Simulation summary

We ran PBEsol+DMFT at 600 K with a fixed double counting on Fe2CoRhAl4 intermetallic (space group R-3m) (double counting: fixed, bands: pbesol, kelvin: 600) and found that its magnetic ions' share of the states at the poorer edge of the gap by DMFT, taken as 0 if there is no gap or a wide band sets it is 0.00 %.
We ran r2SCAN+DMFT at 600 K with J = 0.95 eV and a fixed double counting on MoMn2C (molybdenum manganese carbide) (space group Pnma) (j: 0.95, double counting: fixed, bands: r2scan, kelvin: 600) and found that its magnetic ions' share of the states at the poorer edge of the gap by DMFT, taken as 0 if there is no gap or a wide band sets it is 0.00 %.
When Cr3Al3Li4Sb2O16 (space group Cm) is calculated with PBEsol+DMFT at 600 K, the magnetic ions' share of the states at the poorer edge of the gap by DMFT, taken as 0 if there is no gap or a wide band sets it is 59 %.
When ScHfMnCo3 intermetallic (space group R3m) (double counting: fixed, bands: pbesol, kelvin: 600) is calculated with PBEsol+DMFT at 600 K with a fixed double counting, the magnetic ions' share of the states at the poorer edge of the gap by DMFT, taken as 0 if there is no gap or a wide band sets it is 0.00 %.
When Mn4Co8Ga3Ge (space group R-3m) is calculated with r2SCAN+DMFT at 600 K with a fixed double counting, the magnetic ions' share of the states at the poorer edge of the gap by DMFT, taken as 0 if there is no gap or a wide band sets it is 0.00 % and the mean lasting moment of the Mn atoms by DMFT is 3.30 μB.
When Ti3Mn2C (space group R32) (double counting: fixed, bands: r2scan, kelvin: 600) is calculated with r2SCAN+DMFT at 600 K with a fixed double counting, the magnetic ions' share of the states at the poorer edge of the gap by DMFT, taken as 0 if there is no gap or a wide band sets it is 0.00 %.
When Ni6Zn5Al intermetallic (space group P2/m) is calculated with PBEsol+DMFT at 600 K with a fixed double counting, the magnetic ions' share of the states at the poorer edge of the gap by DMFT, taken as 0 if there is no gap or a wide band sets it is 0.00 %.
We ran PBEsol+DMFT at 600 K with J = 0.5 eV and a fixed double counting on ScTi4CoPd14 intermetallic (space group P4/mmm) (j: 0.5, double counting: fixed, bands: pbesol, kelvin: 600) and found that its magnetic ions' share of the states at the poorer edge of the gap by DMFT, taken as 0 if there is no gap or a wide band sets it is 0.00 %.
We ran PBEsol+DMFT at 600 K with no U on the anions on ZnNi9O10 (zinc nickel oxide) (space group P-1) (double counting: following, bands: pbesol, kelvin: 600) and found that its magnetic ions' share of the states at the poorer edge of the gap by DMFT, taken as 0 if there is no gap or a wide band sets it is 0.00 %.
When gamma2-Al8Mn5 (space group R3m) is calculated with PBEsol+DMFT at 600 K with a fixed double counting, the magnetic ions' share of the states at the poorer edge of the gap by DMFT, taken as 0 if there is no gap or a wide band sets it is 0.00 % and the mean lasting moment of the Mn atoms by DMFT is 1.75 μB.
When Li4Fe4CoAs5 (space group P4/n) (double counting: fixed, kelvin: 600) is calculated with PBEsol+DMFT at 600 K with a fixed double counting, the magnetic ions' share of the states at the poorer edge of the gap by DMFT, taken as 0 if there is no gap or a wide band sets it is 0.00 %.
We ran r2SCAN+DMFT at 600 K on VB2O4 (space group P2_1) (double counting: following, bands: r2scan, kelvin: 600) and found that its magnetic ions' share of the states at the poorer edge of the gap by DMFT, taken as 0 if there is no gap or a wide band sets it is 90 %.